According to r²SCAN, a (10-11)-oriented surface of MnCo6As4 (space group P-6m2) has a surface formation energy of 1.23 J/m2.
According to SevenNet-l3i5+D3(BJ) (machine-learned potential), a (100)-oriented surface of RbCl2 (space group I4/mmm) (11.2 Å thick) has a surface formation energy of 0.31 J/m2.
According to r²SCAN, a (10-14)-oriented surface of RbBe2(BO3)F2 (space group R32) has a surface formation energy of 0.51 J/m2.
According to r²SCAN+rVV10, the (110) surface of In4AsP3 (space group P-43m) has a surface formation energy of 0.80 J/m2.
At the r²SCAN level, a (10-2)-oriented surface of Pt5SbSe3 (space group Pc) shows a surface formation energy of 0.71 J/m2.
According to r²SCAN, a (101)-oriented surface of CaAl2O4 (space group P21/m) has a surface formation energy of 1.22 J/m2.
At the r²SCAN level, a (010)-oriented surface of Hg5CdS6 (space group Cm) shows a surface formation energy of 0.24 J/m2.
According to r²SCAN, a (01-12)-oriented surface of Sr4PtO6 (space group R-3c) (top layer half a plane of Sr, then O) has a surface formation energy of 1.30 J/m2.
According to r²SCAN, a (001)-oriented surface of K2SrRu2O7 (space group I4/mmm) has a surface formation energy of 0.20 J/m2.
According to r²SCAN, a (11-1)-oriented surface of Cd4TlBiAs4 (space group P2/m) has a surface formation energy of 0.33 J/m2.
According to r²SCAN, a (20-21)-oriented surface of Nb2FeAl3 (space group P63/mmc) has a surface formation energy of 2.13 J/m2.
According to HSE, a (010)-oriented surface of NaNiO2 (space group P21/c) (13.5 Å thick) has a surface formation energy of 1.11 J/m2.
At the r²SCAN level, a (210)-oriented surface of AlSb (space group F-43m) shows a surface formation energy of 0.87 J/m2.
According to r²SCAN, a (001)-oriented surface of HfNb2B4 (space group Immm) has a surface formation energy of 3.47 J/m2.
According to r²SCAN+rVV10, the (001) surface of Y5Bi4Te (space group I4/m) has a surface formation energy of 0.65 J/m2.
At the SevenNet-l3i5 (machine-learned potential) level, a (10-11)-oriented surface of Ru6Pt (space group R-3m) (9.3 Å thick) shows a surface formation energy of 2.61 J/m2.
At the r²SCAN level, a (001)-oriented surface of RbV3O8 (space group P21/m) shows a surface formation energy of 0.20 J/m2.
According to r²SCAN+rVV10, a (102)-oriented surface of ordered CdTe0.25Se0.5S0.25 (space group I-42m) has a surface formation energy of 0.46 J/m2.
At the r²SCAN level, a (201)-oriented surface of YAlB4 (space group Cmmm) shows a surface formation energy of 2.07 J/m2.
At the r²SCAN level, a (11-23)-oriented surface of Hf3MnFe8 (space group R3m) shows a surface formation energy of 2.61 J/m2.
According to r²SCAN, a (100)-oriented surface of BaCu2SnSe4 (space group Ama2) has a surface formation energy of 0.45 J/m2.
According to GGA-PBEsol, a (001)-oriented surface of Ti3Ni2Si4 (space group C2/m) (13.6 Å thick) has a surface formation energy of 1.75 J/m2.
According to r²SCAN, a (001)-oriented surface of SrLaIrH6Te (space group P2/m) has a surface formation energy of 0.42 J/m2.
According to r²SCAN+rVV10, a (111)-oriented surface of monoclinic HfO2 has a surface formation energy of 1.71 J/m2.
According to r²SCAN, a (010)-oriented surface of PdAsP (space group Cc) has a surface formation energy of 1.25 J/m2.
According to r²SCAN, a (001)-oriented surface of Tb2Al3Si2 (space group C2/m) (top layer half a plane of Al, then Al and Tb) has a surface formation energy of 1.19 J/m2.
According to r²SCAN, a (0001)-oriented surface of Ta4C3 (space group R3m) has a surface formation energy of 2.81 J/m2.
According to r²SCAN, the (013) surface of CaU2O6 (space group Immm) has a surface formation energy of 0.78 J/m2.
According to r²SCAN, the (001) surface of Sr2PdO3 (space group Immm) (ending in O over Sr) has a surface formation energy of 0.73 J/m2.
According to r²SCAN+rVV10, a (10-1)-oriented surface of Zn3(AsO4)2·4H2O (space group P-1) has a surface formation energy of 0.65 J/m2.
At the r²SCAN level, a (100)-oriented surface of CaIn2O4 (space group Fd-3m) (remark: may be polar) shows a surface formation energy of 1.61 J/m2.
According to r²SCAN, the (11-20) surface of FeGa (space group R-3m) has a surface formation energy of 1.38 J/m2.